Simulation summary

At the r²SCAN level, Ca3Pd4Sb2 (calcium palladium antimonide) [C2/m] shows a formation energy of -0.9 eV/atom.
At the r²SCAN level, intermetallic AgAu5Al2 [Immm] shows a maximum ρλ over the transport axes of 12.2 ×10⁻¹⁶ Ω m².
According to HSE06 with spin–orbit coupling, PbNb3S6 (lead niobium sulfide) [P6_3/mcm] has a σa/τ (undoped, 300 K) of 170 ×10¹⁸ per Ω m s, a σa/τ (undoped, 600 K) of 160 ×10¹⁸ per Ω m s, a σa/τ (undoped, 900 K) of 160 ×10¹⁸ per Ω m s, an intrinsic σ/τ along c at 300 K of 4.9 ×10¹⁸ per Ω m s, an intrinsic σ/τ along c at 600 K of 4.9 ×10¹⁸ per Ω m s and an intrinsic σ/τ along c at 900 K of 4.9 ×10¹⁸ per Ω m s.
At the MACE-MPA-0 (machine-learned potential) level, TiCo2ZnGe2 [P-3m1] shows a lowest optical-branch frequency at the BZ center (negative for an imaginary mode) of 59.70 cm^-1.
According to r²SCAN, intermetallic ZrRuAl [Cmcm] has a G of 68.4 GPa, a modulus of elasticity in tension of 180 GPa, a Poisson coefficient of 0.32, a D_calc of 7.08 g/cm³, a bulk modulus of elasticity of 162 GPa and a universal anisotropy index (5G_V/GR + KV/KR − 6) of 0.72.
According to r²SCAN, Zr4SiN2 [Cmcm] has an average phonon frequency of the Zr atoms of 187 cm^-1, an average phonon frequency of the Si atoms of 310 cm^-1 and an average phonon frequency of the N atoms of 447 cm^-1.
According to r²SCAN, intermetallic Sc3Cu8Zn [R3m] has a reflectance at 450 nm of 51 %, a reflectance at 550 nm of 59 %, a reflectance at 633 nm of 58 % and a reflectance at 650 nm of 58 %.
At the EAM (force field) level, intermetallic TaWMo3 [Cm] shows a V/N of 16 Å3/atom.
At the r2SCAN with HSE06 band edges level, Zn on Ge's site in zinc-blende GeSi [F-43m] (remark: further charges may be stable) shows a (0/-1) thermodynamic transition level above the valence band edge of 0.21 eV, a (0/-1) thermodynamic transition level below the conduction band edge of 0.88 eV, a (-1/-2) thermodynamic transition level above the valence band edge of 0.46 eV and a (-1/-2) thermodynamic transition level below the conduction band edge of 0.64 eV.
According to HSE06+D3, C10H12N2O8Se2 [P-1] has a V/N of 11 Å3/atom.
At the r2SCAN+rVV10 level, Cs2LiPS4 [Fddd] shows an electron effective mass along the b axis of 0.72 m₀, an a-axis electron effective mass of 1.1 m₀ and an electron effective mass me* along the c direction of 1.2 m₀.
According to HSE, C13H7CdNO5 [P-1] has a calculated 1L band gap of 4.24 eV.
At the r²SCAN level, the (201) surface of Nb2MoB2 (niobium molybdenum boride) [P4/mbm] shows a work function φ of 4.4 eV.
At the r²SCAN level, Ba4SnP (barium tin phosphide) [P4/mmm] shows a net magnetic moment μ of 0.2 μB/atom.
At the r2SCAN+U level, σ-dinickel diphosphate (at 300 K) shows an a-axis κph within one 100 nm crystallite of 2.9 W m-1 K-1, a κL ∥ b (within one 100 nm grain) of 2.4 W m-1 K-1 and a grain-interior phonon thermal conductivity parallel to c at 100 nm grain size of 2.7 W m-1 K-1.
According to r²SCAN, the (110) surface of NaBaOsReO6 [F-43m] has a work function φ of 4.0 eV.
According to r2SCAN with spin–orbit coupling, intermetallic Ni3Rh2Pt4 [C2/m] has a magnetic anisotropy constant K of 2.57 MJ/m³, a magnetocrystalline anisotropy energy of 0.39 meV per magnetic atom, an anisotropy field of 11 T, a dimensionless magnetic hardness (κ) of 3.20, a theoretical limit of the magnetic energy product (BH)_max of 63 kJ/m³ and a net spin magnetization of 0.56 T.
At the r²SCAN level, intermetallic WFe5Pt6 [Cmmm] shows a net magnetic moment μ of 1.3 μB/atom.
At the r²SCAN level, Tl3CdNp2O9 [P-3m1] shows a net spin magnetic moment including spin–orbit interaction of 0.94 μB per formula unit.
According to r²SCAN, intermetallic Ta2Ti2Mo5 [Fmm2] has a density of states within about 0.4 eV of the Fermi energy of 0.924 states/eV per atom and an alloy formation enthalpy from the Fmmm parent compounds Ti4Mo5 and Ta4Mo5 of 5.253 meV/atom.
According to r2SCAN+rVV10, Cs4RbLi4Te4 (cesium rubidium lithium telluride) [I4/mmm] has a G of 8 GPa and a modulus of elasticity in tension of 19 GPa.
At the r²SCAN level, Mo5Si3 on Si(111), with segregated Zn shows an interface energy per unit area of 1.37 J/m2.
According to r²SCAN, Cs3RbAuI2Cl [Pm] has a lowest optical-branch frequency at the BZ center (negative for an imaginary mode) of 21.08 cm^-1, a direction-averaged optical dielectric constant of 2.787 and a mean long-wavelength refractive index of 1.669.
At the r²SCAN level, La2Ni3Ge (lanthanum nickel germanide) [P-6m2] (+1% biaxial strain in the (0001) plane, other dimensions held) shows a lowest optical-branch frequency at the BZ center (negative for an imaginary mode) of 71.50 cm^-1.